Computed values

Calculations on AgCa2 (Pnma) with r2SCAN yield an interband ε2 (3 eV) of 2.0 and an interband ε2 (5 eV) of 2.7.